Computed values

Q: What does r²SCAN give for the (10-11) surface plane of SrSbAsO6 (P312) (terminated by 2 O over Sb, from the bulk band edges)?
A: The surface ionization energy is 7.6 eV.

Q: What does r²SCAN give for FeMnGe2 (Cm)?
A: The density is 7.24 g/cm³, the energy above competing phases is 86 meV/atom, the cohesive energy is 3.95 eV/atom and the states at Fermi level is 0.47 per eV per atom.

Task: estimate the r2SCAN+rVV10 with HSE06 band edges result for Sb on Se's site in In3AsSe3 (Cm) (site 2a at 0.68 0 0.53, in the growth that favours it most) (remark: further charges may be stable).
Answer: formation energy with Fermi level in mid gap 0.89 eV

Q: What does r2SCAN + spin-orbit coupling give for MgSn2O3 (Pnma)?
A: The undoped Seebeck coefficient (600 K) is -282 μV/K and the undoped Seebeck coefficient (900 K) is -176 μV/K.

Q: What does r2SCAN+U give for NpBe2TlCl8 (R-3)?
A: The field gradient Vzz (Tl) is 4.52 ×10²¹ V/m², the field gradient's asymmetry (Tl) is 0.00, the field gradient Vzz (Be) is -0.37 ×10²¹ V/m², the field gradient's asymmetry (Be) is 0.00, the quadrupole coupling size (Be) is 0.477 MHz and the highest NQR line (Be) is 0.238 MHz.

Q: What does r2SCAN + spin-orbit coupling give for IrCo3Hf4 (R-3m)?
A: The magnetic anisotropy constant is 0.23 MJ/m³, the magnetic anisotropy energy is 0.063 meV per magnetic atom, the magnetic hardness parameter is 1.62, the bound on the energy product is 22 kJ/m³ and the spin magnetisation is 0.33 T.

Q: What does r²SCAN give for Mo3Co (Immm) (+1% uniaxial deformation along [001], cell otherwise fixed)?
A: The lowest optical phonon at the zone centre (negative if imaginary) is 151.5 cm⁻¹.

Task: estimate the r²SCAN result for the (111) surface plane of CuTiSiAs (P4/nmm).
Answer: surface energy 1.4 J/m²

Q: What does r²SCAN give for CoMgLa3 (Pm-3m)?
A: The colour CIELAB (L*) is 79, the colour CIELAB (a*) is -3, the colour CIELAB (b*) is 8 and the colour CIELAB (C*) is 8.

Task: estimate the HSE06 + spin-orbit coupling result for free holes in BaMg2P2O8 (R-3).
Answer: highest power factor over relaxation time (300 K) 14 ×10¹⁰ W/(m K² s), highest power factor over relaxation time (600 K) 23 ×10¹⁰ W/(m K² s) and highest power factor over relaxation time (900 K) 24 ×10¹⁰ W/(m K² s)

Task: estimate the r²SCAN result for Fe2BaGeSe6 (P21212).
Answer: density 4.45 g/cm³, energy above competing phases 25 meV/atom and cohesive energy 3.83 eV/atom

Task: estimate the r2SCAN+rVV10 result for PbIn5Sb3Te (P1).
Answer: free path beyond which half of the heat is carried at 300 K by the Boltzmann equation in r2SCAN 160.0 nm and share of the heat-carrying phonons' scattering that is by four-phonon collisions at 300 K by the Boltzmann equation in r2SCAN 19.4 %

Task: estimate the r²SCAN result for LaAu4As (F-43m).
Answer: sunlight absorbed by an opaque piece 43 %, daylight through a 10 nm film 16 % and mean interband ε2 from 800 to 2500 nm 30

Task: estimate the r²SCAN result for the (110) surface of ZnBeSe2 (Pmc21) (ending in ZnBeSe2 over ZnBeSe2, from the bulk band edges).
Answer: surface electron affinity 2.9 eV

Task: estimate the r²SCAN result for Hf2Ni3As3 (Pnma).
Answer: electrons per atom (filled shells, Hf 5d) 3.2, band centre from the Fermi level (filled shells, Hf 5d) -3.37 eV, electrons per atom (filled shells, Ni 3d) 8.9, band centre from the Fermi level (filled shells, Ni 3d) -2.32 eV, electrons per atom (filled shells, As 4s) 1.5 and band centre from the Fermi level (filled shells, As 4s) -12.61 eV

Task: estimate the r²SCAN result for In2Cu2Ni2TiHf (P-4m2) (P-4m2 ordering, 100% unlike pairs).
Answer: lattice constant a 4.389 Å, lattice constant c 6.213 Å, density 9.719 g/cm³ and mean distance to the nearest neighbour 2.671 Å

Q: What does r2SCAN + spin-orbit coupling give for cubic lead scandium tantalate (Fm-3m)?
A: The r2SCAN gap with the coupling is 2.66 eV.

Task: estimate the MS-PBEl result for Ti substituting for W in WFeCo2 (P4/mmm) (1 in 8) (remark: doubtful: it includes the strain energy of another functional's geometry).
Answer: substitution energy -1.1 eV

Q: What does r2SCAN+rVV10 give for Pnma GeS(100) on F-43m NbRuSb(110)?
A: The work of separation is 1.31 J/m², the shortest distance across is 2.41 Å and the interface dipole is -0.07 eV.

Q: What does r²SCAN give for a substitutional gallium impurity at the platinum site in Al3Pd3PtSi (R3) (1 out of 4)?
A: The lattice constant a is 6.948 Å, the lattice constant c is 8.260 Å, the mean distance from the doped site to its 13 nearest neighbours is 2.803 Å and the change in volume per atom is 0.839 %.

Task: estimate the r²SCAN result for the (001) surface of Li5Cu(PO4)2 (Pm).
Answer: surface energy 0.5 J/m²

Task: estimate the r²SCAN result for LiSr3IrO6 (C2/c).
Answer: elastic constant (C46) -1.4 GPa

Q: What does r2SCAN+rVV10 give for a-Si0.59Ba0.28Mg0.13O1.59 (remark: a learned potential made the glass; this method failed its lab check; its conductivities tend to be low)?
A: The Allen-Feldman thermal conductivity at 300 K is 0.585 W/(m K) and the thermal diffusivity at 300 K is 0.318 mm²/s.

Q: What does HSE give for Rh3V (P63/mmc)?
A: The theoretical band gap is 0.0 eV.

Task: estimate the HSE result for a random alloy of Mn0.5Ca1.5SiO4 (Pnma).
Answer: theoretical band gap 4.4 eV

Q: What does r2SCAN+U and HSE06 give for FeTiSbO6 (P42nm)?
A: The elastic constant (C11) is 275 GPa, the elastic constant (C12) is 179 GPa, the elastic constant (C13) is 154 GPa, the elastic constant (C33) is 445 GPa, the elastic constant (C44) is 111 GPa and the elastic constant (C66) is 211 GPa.

Task: estimate the HSE result for LiSmMo2O8 (lithium samarium molybdate) (P2/c) (remark: 4f levels left out).
Answer: theoretical least direct gap 4.43 eV and theoretical band gap with spin-orbit coupling 4.41 eV

Q: What does r²SCAN give for the (01-18) surface plane of AgSr4F10 (R-3m) (terminated by F over F and Sr, from the bulk band edges)?
A: The surface electron affinity is 5.8 eV.

Q: What does r²SCAN give for GaBiSeO6 (P-31c)?
A: The energy above hull is 58 meV/atom, the cohesive energy is 3.98 eV/atom, the density is 6.96 g/cm³ and the formation energy with spin-orbit coupling is -1.171 eV/atom.

Task: estimate the r²SCAN result for Cr4CdCuSe8 (F-43m).
Answer: electrons per atom (filled shells, Cu 3d) 9.7, band centre from the Fermi level (filled shells, Cu 3d) -1.88 eV, electrons per atom (filled shells, Cd 4d) 10, band centre from the Fermi level (filled shells, Cd 4d) -8.59 eV, electrons per atom (filled shells, Cr 3d) 4.7 and band centre from the Fermi level (filled shells, Cr 3d) -2.09 eV

Task: estimate the GGA-PBEsol result for Cu2MgO4 (I41/a).
Answer: lowest optical phonon at the zone centre (negative if imaginary) 137.1 cm⁻¹, mean lattice thermal conductivity at 300 K 6.459 W/(m K), lattice thermal conductivity across the c axis at 300 K 6.606 W/(m K), lattice thermal conductivity along the c axis at 300 K 6.163 W/(m K) and mean lattice thermal conductivity at 300 K with a single isotope of each element 6.516 W/(m K)

Task: estimate the r2SCAN shifted to the HSE06 gap result for Na4Zr2TiO4(CO3)4 (C2/c).
Answer: onset of direct absorption at 1 per μm 5.17 eV, theoretical onset above band gap 0.16 eV, onset of direct absorption at 10 per μm 5.39 eV, direct absorption at 589 nm 0.00 per μm and efficiency of an ideal solar cell 0.5 μm thick by direct absorption 0.0 %